Calculated properties

compound  space group  case  theory  result  measured
AgSbSe2  Cm  -  HSE06  calculated E_g^SOC 0.00 eV  AgSbSe2 (Fm-3m): band gap 0.58 eV (298 K)
Sc3MgO  Cmcm  -  r2SCAN  unscreened intraband plasma energy 2.52 eV; lowest bare plasma energy over all polarisations 1.38 eV; lowest plasmon energy 8.85 eV; negative of the ratio of the real to the imaginary part of the permittivity at 633 nm 0.27; solar absorptivity of the opaque material 46 %; luminous transmittance T_lum for a 10 nm thin film 38 %  -
HfCoRuGa  F-43m, no. 216  -  r2SCAN  solar absorptivity of the opaque material 48 %; luminous transmittance T_lum for a 10 nm thin film 26 %; average interband ε₂ between 800 and 2500 nm 29  -
KAg3Mn(CN)6  P312, no. 149  -  r2SCAN  C 2p orbital occupancy per atom 2.5; centroid of the occupied C 2p PDOS (E_VBM = 0) -4.19 eV; N 2p orbital occupancy per atom 3.7; centroid of the occupied N 2p PDOS (E_VBM = 0) -4.31 eV  -
Fe3Ge  Pm-3n, no. 223  -  r2SCAN  K_0 163 GPa  -
Y3CoC4  P-1, no. 2  -  r2SCAN  width of the hyperbolic frequency range 0.00 eV; average interband ε₂ between 800 and 2500 nm 28  -
FePtP  P4/nmm  -  r2SCAN  Fe 3d orbital occupancy per atom 6.9; barycentre of the filled part of the Fe 3d band referenced to the Fermi energy -2.49 eV; Pt 5d orbital occupancy per atom 8.9; barycentre of the filled part of the Pt 5d band referenced to the Fermi energy -3.81 eV; P 3p orbital occupancy per atom 3.6; barycentre of the filled part of the P 3p band referenced to the Fermi energy -5.80 eV  -
LiUO3  R3c  -  r²SCAN+U  11 component of the elastic stiffness tensor in Voigt notation 175 GPa; 12 component of the elastic stiffness tensor in Voigt notation 55.9 GPa; 13 component of the elastic stiffness tensor in Voigt notation 57.8 GPa; 33 component of the elastic stiffness tensor in Voigt notation 141 GPa; 44 component of the elastic stiffness tensor in Voigt notation 73.5 GPa; 14 component of the elastic stiffness tensor in Voigt notation -19.7 GPa  -
CsRbAg2Cd2Se4  P-4m2, no. 115  2/2 SL  HSE06  atomic volume 29 Å3/atom  -
C10H12ClNO2  P-1  -  r²SCAN+rVV10  electron band mass 5.10 mₑ  -
half-Heusler TiNiGe  F-43m  -  PBEsol  atomic volume 15 Å3/atom  -
wurtzite MgSe  P63mc  -  r²SCAN+rVV10  orientation-averaged linear CTE (1000 K) 6.4 10⁻⁶/K; orientation-averaged linear CTE (1300 K) 6.4 10⁻⁶/K  -